{"compound": "fresnoite-type TiBa2Ge2O8", "space_group": "P4bm", "system": "holes", "method": "r²SCAN + SOC", "Seebeck coefficient at 300 K (doping 1e+18 per cm³) [μV/K]": 772, "Seebeck coefficient at 300 K (doping 1e+19 per cm³) [μV/K]": 574, "Seebeck coefficient at 300 K (doping 1e+20 per cm³) [μV/K]": 375, "Seebeck coefficient at 300 K (doping 1e+21 per cm³) [μV/K]": 173}
{"compound": "YMgScS4", "space_group": "Imma", "system": "electrons", "method": "r²SCAN + SOC", "Seebeck coefficient at 300 K (doping 1e+18 per cm³) [μV/K]": -420, "Seebeck coefficient at 300 K (doping 1e+19 per cm³) [μV/K]": -229, "Seebeck coefficient at 300 K (doping 1e+20 per cm³) [μV/K]": -84, "Seebeck coefficient at 300 K (doping 1e+21 per cm³) [μV/K]": -49}
{"compound": "Sc2Se2S", "space_group": "C2/m", "system": "holes", "method": "r²SCAN + SOC", "remark": "The undoped crystal's own electrons and holes change the coefficient by 10 μV/K or more up to 10¹⁸ per cm³ at 900 K, and the second set's often at heavier doping and lower temperature too. Those values hang on the gap, and on giving electrons and holes the same relaxation time. r2SCAN usually makes a gap too narrow. HSE06 gives these bands a gap of 1.41 eV", "Seebeck coefficient at 300 K (doping 1e+18 per cm³) [μV/K]": 445, "Seebeck coefficient at 300 K (doping 1e+19 per cm³) [μV/K]": 256, "Seebeck coefficient at 300 K (doping 1e+20 per cm³) [μV/K]": 100, "Seebeck coefficient at 300 K (doping 1e+21 per cm³) [μV/K]": 33}
{"compound": "β-SrCN2", "space_group": "R-3m", "system": "electrons", "method": "r²SCAN + SOC", "Seebeck coefficient at 300 K (doping 1e+18 per cm³) [μV/K]": -425, "Seebeck coefficient at 300 K (doping 1e+19 per cm³) [μV/K]": -233, "Seebeck coefficient at 300 K (doping 1e+20 per cm³) [μV/K]": -79}
{"compound": "Cd2Hg2MgSe5", "space_group": "I-4m2", "system": "electrons", "method": "r²SCAN + SOC", "remark": "The undoped crystal's own electrons and holes change the coefficient by 10 μV/K or more up to 10¹⁸ per cm³ at 900 K, and the second set's often at heavier doping and lower temperature too. Those values hang on the gap, and on giving electrons and holes the same relaxation time. r2SCAN usually makes a gap too narrow. HSE06 gives these bands a gap of 0.87 eV", "Seebeck coefficient at 300 K (doping 1e+18 per cm³) [μV/K]": -177, "Seebeck coefficient at 300 K (doping 1e+19 per cm³) [μV/K]": -59}
{"compound": "Li5GaS4", "space_group": "P21/m", "system": "electrons", "method": "r²SCAN + SOC", "Seebeck coefficient at 300 K (doping 1e+18 per cm³) [μV/K]": -431, "Seebeck coefficient at 300 K (doping 1e+19 per cm³) [μV/K]": -238, "Seebeck coefficient at 300 K (doping 1e+20 per cm³) [μV/K]": -84, "Seebeck coefficient at 300 K (doping 1e+21 per cm³) [μV/K]": -41}
{"compound": "BaAgAuGeSe4", "space_group": "C2", "system": "holes", "method": "r²SCAN + SOC", "remark": "The undoped crystal's own electrons and holes change the coefficient by 10 μV/K or more up to 10¹⁸ per cm³ at 600 K and up to 10¹⁹ at 900 K, and the second set's often at heavier doping and lower temperature too. Those values hang on the gap, and on giving electrons and holes the same relaxation time. r2SCAN usually makes a gap too narrow. HSE06 gives these bands a gap of 0.81 eV", "Seebeck coefficient at 300 K (doping 1e+18 per cm³) [μV/K]": 394, "Seebeck coefficient at 300 K (doping 1e+19 per cm³) [μV/K]": 203, "Seebeck coefficient at 300 K (doping 1e+20 per cm³) [μV/K]": 60}
{"compound": "BaLa2MgO5", "space_group": "Immm", "system": "holes", "method": "r²SCAN + SOC", "Seebeck coefficient at 300 K (doping 1e+18 per cm³) [μV/K]": 717, "Seebeck coefficient at 300 K (doping 1e+19 per cm³) [μV/K]": 519, "Seebeck coefficient at 300 K (doping 1e+20 per cm³) [μV/K]": 323, "Seebeck coefficient at 300 K (doping 1e+21 per cm³) [μV/K]": 145}